Calculated properties

r²SCAN with HSE06 band edges predicts that Nb on W's site in ZnWO4 (space group P2/c) has a number of unpaired electrons per defect of charge +3 of 0.00, a number of unpaired electrons per defect of charge 0 of 1 and a number of unpaired electrons per defect of charge -1 of 0.00.

HSE06 predicts that the RuMg2H6 (111) surface (space group #225) (d_slab = 3.8 Å) has a calculated minimum direct band gap of 4.848 eV.

r²SCAN+U gives Cs2KCoF6 (space group Immm) a m*_DOS (electrons) of 20 m0, a Nc at 300 K of 2.3e+21 per cm³, a splitting between the lowest CB and the next like-spin CB of 0.18 eV, a hole density-of-states effective mass of 20 m0, a Nv at 300 K of 2.3e+21 per cm³ and a valence-band separation Ev1 − Ev2 within the VBM spin channel of 0.08 eV.

DD-RSH-CAM predicts that C6H8F4Hg2N2 (space group #2) has a calculated minimum direct band gap of 5.774 eV.

r²SCAN+U gives the (100) surface of Ti2VO5 (space group C2/c) (ending in half a plane of VO over O, from the bulk band edges) a conduction band minimum below the vacuum level of 3.62 eV.

r²SCAN predicts that Ni15Fe4Ti (space group #123) has a maximum ρλ over the transport axes of 26.0 ×10⁻¹⁶ Ω m² and a degree of transport spin polarisation of 52 %.

r²SCAN+rVV10 with HSE06 band edges predicts that a Mg-site vacancy in Zn2CdMgTe4 (space group #121) (under the most favorable growth conditions for the defect) (remark: further charges may be stable) has an E_form (EF at midgap) of 0.84 eV.

r²SCAN predicts that the ZnPdGd (11-20) surface (space group #189) has a surface energy per unit area of 1.21 J/m².